First-principles data

When Fe₂Sr₃O₄Cl₂ in I4/mmm, No. 139 is calculated with r2SCAN+U, the hole effective mass in the ab plane is 1.0 mₑ.
When CrFeMgO₄ in P4₁22, No. 91 is calculated with r2SCAN+U, the hole effective mass in the ab plane is 2.4 mₑ and the c-axis hole mass mh,c is 12 mₑ.
When HfBaOS₂ in P4/mmm, No. 123 is calculated with r2SCAN, the hole effective mass in the ab plane is 1.0 mₑ and the c-axis hole mass mh,c is 2.3 mₑ.
We ran r2SCAN+rVV10 on TlGeClF₂ in P2₁/m, No. 11 and found that its effective mass of holes at 14° to the a-axis is 0.66 mₑ, its mh* (14° from c*) is 1.2 mₑ and its b-axis hole effective mass is 3.3 mₑ.